Measured properties

- W0.12Re0.88 (P63/mmc, A3 (hcp)): Sommerfeld coefficient (measured) 3.8 mJ/(mol K²)
- ThB6: Sommerfeld coefficient (measured) 4.8 mJ/(mol K²)
- YbBiPt (low temperature, heavy-fermion): Sommerfeld coefficient (measured) 8100 mJ/(mol K²)
- Ti (hexagonal): Sommerfeld coefficient (measured) 3.5 mJ/(mol K²)
- YbCu3.5 (approximate, low-temperature linear term): Sommerfeld coefficient (measured) 90 mJ/(mol K²)
- CeRhGe3 (I4mm, BaNiSn3 type): Sommerfeld coefficient (measured) 40 mJ/(mol K²)
- TiB: Sommerfeld coefficient (measured) 3 mJ/(mol K²)
- Pd0.9953Ni0.0047 (zero field, at 0 K): Sommerfeld coefficient (measured) 9.9 mJ/(mol K²)
- CeBe13 (Fm-3c, NaZn13 type, high-temperature linear term): Sommerfeld coefficient (measured) 115 mJ/(mol K²)
- CePt2Sn2: Sommerfeld coefficient (measured) 3700 mJ/(mol K²)
- Ce5Rh3 (from paramagnetic range above ordering, in 2 T field): Sommerfeld coefficient (measured) 848 mJ/(mol K²)
- Rh0.8Cu0.2: Sommerfeld coefficient (measured) 2.7 mJ/(mol K²)
- CeSi1.85: Sommerfeld coefficient (measured) 234 mJ/(mol K²)
- BaPt2Sb2 (polycrystal, monoclinic variant of CaBe2Ge2 type): Sommerfeld coefficient (measured) 8.6 mJ/(mol K²)
- URuSn (P-62m, ZrNiAl type, low-temperature C/T, lowest T or extrapolated to 0 K): Sommerfeld coefficient (measured) 50 mJ/(mol K²)
- Pb: Sommerfeld coefficient (measured) 3 mJ/(mol K²)
- Co (2 to 18 K): Sommerfeld coefficient (measured) 5 mJ/(mol K²)
- Na (may be partly transformed from bcc to hcp): Sommerfeld coefficient (measured) 1.4 mJ/(mol K²)
- CeSi1.85 (tetragonal, extrapolated from above magnetic ordering at 1 K, fit with T^3 ln T term): Sommerfeld coefficient (measured) 270 mJ/(mol K²)
- NbC0.5 (orthorhombic): Sommerfeld coefficient (measured) 0.84 mJ/(mol K²)
- UCu5 (extrapolated from above the Neel temperature): Sommerfeld coefficient (measured) 200 mJ/(mol K²)
- Ru (hexagonal): Sommerfeld coefficient (measured) 2.4 mJ/(mol K²)
- LaN: Sommerfeld coefficient (measured) 1.5 mJ/(mol K²)
- La (Fm-3m, fcc): Sommerfeld coefficient (measured) 12 mJ/(mol K²)